Formula	Space group	Functional	Result
K3Ti2TaO8	P-3m1	r2SCAN meta-GGA	field gradient Vzz (Ti) -4.65 ×10²¹ V/m²; field gradient's asymmetry (Ti) 0.00; quadrupole coupling size (Ti) 27.8 MHz; highest NQR line (Ti) 5.95 MHz; field gradient Vzz (Ta) -2.54 ×10²¹ V/m²; field gradient's asymmetry (Ta) 0.00
Rb4GeSiSe6	Cm	r²SCAN+rVV10	field gradient Vzz (Ge) -8.17 ×10²¹ V/m²; field gradient's asymmetry (Ge) 0.64; quadrupole coupling size (Ge) 38.7 MHz; highest NQR line (Ge) 6.23 MHz; field gradient Vzz (Si) -3.10 ×10²¹ V/m²; field gradient's asymmetry (Si) 0.75
BaSrAgIn	Amm2	r2SCAN meta-GGA	field gradient Vzz (Ba) 3.88 ×10²¹ V/m²; field gradient's asymmetry (Ba) 0.61; quadrupole coupling size (Ba) 22.1 MHz; highest NQR line (Ba) 11.7 MHz; field gradient Vzz (Sr) 5.20 ×10²¹ V/m²; field gradient's asymmetry (Sr) 0.21
CaCuGaGe2	I-4m2	r2SCAN meta-GGA	field gradient Vzz (Ge) -8.37 ×10²¹ V/m²; field gradient's asymmetry (Ge) 0.34; quadrupole coupling size (Ge) 39.6 MHz; highest NQR line (Ge) 6.54 MHz
MnCo3	I4/mmm	r2SCAN meta-GGA	field gradient Vzz (Mn) -0.60 ×10²¹ V/m²; field gradient's asymmetry (Mn) 0.00; quadrupole coupling size (Mn) 4.82 MHz; highest NQR line (Mn) 1.44 MHz
Ba8P5Se	I-4	r²SCAN+rVV10	field gradient Vzz (Se) 3.28 ×10²¹ V/m²; field gradient's asymmetry (Se) 0.00
KNaCmNbO5	P4/nmm	r2SCAN meta-GGA	field gradient Vzz (K) 1.88 ×10²¹ V/m²; field gradient's asymmetry (K) 0.00; quadrupole coupling size (K) 2.74 MHz; highest NQR line (K) 1.37 MHz; field gradient Vzz (Na) 0.74 ×10²¹ V/m²; field gradient's asymmetry (Na) 0.00
BaSrS2	R-3m	r²SCAN+rVV10	field gradient Vzz (Ba) -2.74 ×10²¹ V/m²; field gradient's asymmetry (Ba) 0.00; quadrupole coupling size (Ba) 15.6 MHz; highest NQR line (Ba) 7.81 MHz; field gradient Vzz (Sr) 1.08 ×10²¹ V/m²; field gradient's asymmetry (Sr) 0.00
MgNb2Ru5B2	P4/mbm	r2SCAN meta-GGA	field gradient Vzz (Mg) -0.37 ×10²¹ V/m²; field gradient's asymmetry (Mg) 0.00; quadrupole coupling size (Mg) 1.80 MHz; highest NQR line (Mg) 0.541 MHz; field gradient Vzz (Nb) -1.62 ×10²¹ V/m²; field gradient's asymmetry (Nb) 0.35
Y2PdGa	P4/mmm	r2SCAN meta-GGA	field gradient Vzz (Y) -0.45 ×10²¹ V/m²; field gradient's asymmetry (Y) 0.00; field gradient Vzz (Pd) -1.14 ×10²¹ V/m²; field gradient's asymmetry (Pd) 0.00; quadrupole coupling size (Pd) 18.2 MHz; highest NQR line (Pd) 5.45 MHz
Ca8Mg2Ga	C2/m	r2SCAN meta-GGA	field gradient Vzz (Ga) 2.28 ×10²¹ V/m²; quadrupole coupling size (Ga) 9.43 MHz
NiRuRhIr	R3m	r2SCAN meta-GGA	field gradient Vzz (Ni) 1.14 ×10²¹ V/m²; field gradient's asymmetry (Ni) 0.00; quadrupole coupling size (Ni) 4.45 MHz; highest NQR line (Ni) 2.23 MHz
In8SbAs7	F-43m	r²SCAN+rVV10	field gradient Vzz (Sb) 0.00 ×10²¹ V/m²
Zn2P2S6	R-3	r²SCAN+rVV10	field gradient Vzz (Zn) -1.08 ×10²¹ V/m²; field gradient's asymmetry (Zn) 0.00; quadrupole coupling size (Zn) 3.20 MHz; highest NQR line (Zn) 0.959 MHz; field gradient Vzz (P) -0.99 ×10²¹ V/m²; field gradient's asymmetry (P) 0.00
Gd3CuO6	P-1	r2SCAN meta-GGA	field gradient Vzz (Cu) -12.0 ×10²¹ V/m²; field gradient's asymmetry (Cu) 0.15; quadrupole coupling size (Cu) 63.6 MHz; highest NQR line (Cu) 31.9 MHz
Y2Ni2Si	C2/c	r2SCAN meta-GGA	field gradient Vzz (Y) 6.65 ×10²¹ V/m²; field gradient's asymmetry (Y) 0.54; field gradient Vzz (Ni) 4.97 ×10²¹ V/m²; field gradient's asymmetry (Ni) 0.12; quadrupole coupling size (Ni) 19.5 MHz; highest NQR line (Ni) 9.76 MHz
K3LaAc2Te6	C2/m	r²SCAN+rVV10	field gradient Vzz (La) 1.84 ×10²¹ V/m²; field gradient's asymmetry (La) 0.17; quadrupole coupling size (La) 9.18 MHz; highest NQR line (La) 1.96 MHz; field gradient Vzz (Ac) 4.43 ×10²¹ V/m²; field gradient's asymmetry (Ac) 0.20
Mg2Pd3Pt4	C2/m	r2SCAN meta-GGA	field gradient Vzz (Mg) -0.44 ×10²¹ V/m²; field gradient's asymmetry (Mg) 0.24; quadrupole coupling size (Mg) 2.10 MHz; highest NQR line (Mg) 0.623 MHz
Ca3Al2Si2	Immm	r2SCAN meta-GGA	field gradient Vzz (Al) 1.41 ×10²¹ V/m²; field gradient's asymmetry (Al) 0.86; quadrupole coupling size (Al) 4.99 MHz; highest NQR line (Al) 1.35 MHz; field gradient Vzz (Si) -0.25 ×10²¹ V/m²; field gradient's asymmetry (Si) 0.87
BaCuScS3	Cmcm	r2SCAN meta-GGA	field gradient Vzz (Ba) 4.53 ×10²¹ V/m²; field gradient's asymmetry (Ba) 0.75; quadrupole coupling size (Ba) 25.9 MHz; highest NQR line (Ba) 14.1 MHz; field gradient Vzz (Cu) -0.83 ×10²¹ V/m²; field gradient's asymmetry (Cu) 0.36
CsLi6IrO6	R-3m	r2SCAN meta-GGA	field gradient Vzz (Cs) -13.2 ×10²¹ V/m²; field gradient's asymmetry (Cs) 0.24; quadrupole coupling size (Cs) 1.09 MHz; highest NQR line (Cs) 0.233 MHz; field gradient Vzz (Li) 0.197 ×10²¹ V/m²; field gradient's asymmetry (Li) 0.34
YMg11Pt	C2/m	r2SCAN meta-GGA	field gradient Vzz (Y) -0.94 ×10²¹ V/m²; field gradient's asymmetry (Y) 0.01
Zr4CoZn3	P4/mmm	r2SCAN meta-GGA	field gradient Vzz (Co) -1.97 ×10²¹ V/m²; field gradient's asymmetry (Co) 0.00; quadrupole coupling size (Co) 20.0 MHz; highest NQR line (Co) 4.29 MHz
WCrSi4	P4/mmm	r2SCAN meta-GGA	field gradient Vzz (W) -12.1 ×10²¹ V/m²; field gradient's asymmetry (W) 0.00; field gradient Vzz (Cr) -6.10 ×10²¹ V/m²; field gradient's asymmetry (Cr) 0.00; quadrupole coupling size (Cr) 22.1 MHz; highest NQR line (Cr) 11.1 MHz
ZrNbAg	P4/nmm	r2SCAN meta-GGA	field gradient Vzz (Zr) 2.01 ×10²¹ V/m²; field gradient's asymmetry (Zr) 0.00; quadrupole coupling size (Zr) 8.56 MHz; highest NQR line (Zr) 2.57 MHz; field gradient Vzz (Nb) 5.52 ×10²¹ V/m²; field gradient's asymmetry (Nb) 0.00
AgInSn2Se6	C2/c	r²SCAN+rVV10	field gradient Vzz (Sn) 5.46 ×10²¹ V/m²; field gradient's asymmetry (Sn) 0.51
Zr4InGaN2	P-6m2	r2SCAN meta-GGA	field gradient Vzz (In) -24.4 ×10²¹ V/m²; field gradient's asymmetry (In) 0.00; quadrupole coupling size (In) 456 MHz; highest NQR line (In) 76.0 MHz; field gradient Vzz (Ga) -15.7 ×10²¹ V/m²; field gradient's asymmetry (Ga) 0.00
Ca2Cu2Al	C2/c	r2SCAN meta-GGA	field gradient Vzz (Ca) 1.93 ×10²¹ V/m²; field gradient's asymmetry (Ca) 0.67; quadrupole coupling size (Ca) 1.91 MHz; highest NQR line (Ca) 0.389 MHz; field gradient Vzz (Cu) 5.32 ×10²¹ V/m²; field gradient's asymmetry (Cu) 0.11
C12H12B2N4	P2_1/c	r²SCAN+rVV10	field gradient Vzz (B) 2.63 ×10²¹ V/m²; field gradient's asymmetry (B) 0.69; quadrupole coupling size (B) 2.58 MHz; highest NQR line (B) 1.39 MHz
VZnGa	P4/nmm	r2SCAN meta-GGA	field gradient Vzz (V) 0.55 ×10²¹ V/m²; field gradient's asymmetry (V) 0.00; quadrupole coupling size (V) 0.687 MHz; highest NQR line (V) 0.147 MHz; field gradient Vzz (Zn) -5.92 ×10²¹ V/m²; field gradient's asymmetry (Zn) 0.00
FeIrO5	P-1	r²SCAN+U	field gradient Vzz (Fe) 4.84 ×10²¹ V/m²; field gradient's asymmetry (Fe) 0.40
LiUI4	C2/m	r²SCAN+rVV10	field gradient Vzz (Li) 0.048 ×10²¹ V/m²; field gradient's asymmetry (Li) 0.26; quadrupole coupling size (Li) 0.046 MHz; highest NQR line (Li) 0.023 MHz